First-principles data

Within hybrid DFT (HSE06), TiMnCoSn (F-43m) is found to have a cell volume of 216.0 Å³ and a number of atoms in the cell of 16. Within DFT (r2SCAN), CuI (copper(I) iodide) (#216) is found to have a cell volume (Z = 32) of 1727 Å³ and a volume per atom of 26.99 Å³. V$_3$Cu$_2$ (#139) was studied in PET-OMat-S (machine-learned potential), where its cell volume equals 128.9 Å³ and its number of formula units Z equals 2. Within WC, AlAu$_2$Cu$_9$ (#164) is found to have a cell volume of 152.2 Å³, a number of formula units Z of 1 and a volume per atom of 12.68 Å³. Ga4PAs2Sb (R3m) was studied in DFT (r2SCAN), where its cell volume (hexagonal axes) equals 565.6 Å³ and its number of formula units Z equals 3. Within MACE-MPA-0 (machine-learned potential), Hf2ZrNiSi4 (Pm) is found to have a cell volume of 129.9 Å³, a number of atoms in the cell of 8 and a volume per atom of 16.24 Å³. Within DFT (PBEsol), In$_3$AlN$_4$ (#156) is found to have a cell volume of 113.7 Å³ and a number of formula units Z of 1. Within r2SCAN50, Be2Zn3S2Se3 (R3m) is found to have a cell volume (hexagonal axes, 30 atoms) of 575.0 Å³. Within HSE06+D3, C$_{13}$H$_{16}$Ru (#19) is found to have a cell volume (Z = 4) of 1034 Å³. In$_3$AlSb$_4$ (#25) was studied in SCAN+rVV10, where its cell volume equals 263.9 Å³ and its number of formula units Z equals 1. Zn$_3$O$_2$Se (#14) was studied in r2SCAN+rVV10, where its cell volume equals 714.7 Å³ and its number of atoms in the cell equals 48. Within DFT (r2SCAN), Gd2Mg3Ni2 (Cmmm) is found to have a cell volume (Z = 2) of 304.6 Å³. Zn$_2$Co$_2$N (#123) was studied in vdW-DF2, where its cell volume (5 atoms) equals 62.37 Å³. Within GFN1-xTB (tight binding), TaSi$_3$CGe$_3$ (#8) is found to have a cell volume (16 atoms) of 304.0 Å³. Within GAM, Y$_3$Ru$_2$Ga (#123) is found to have a cell volume of 127.1 Å³, a number of atoms in the cell of 6 and a volume per atom of 21.19 Å³. Within PET-MAD-S 1.6+D3(BJ) (machine-learned potential), Ga2PN (P-4m2) is found to have a cell volume (Z = 2) of 121.3 Å³ and a volume per atom of 15.17 Å³.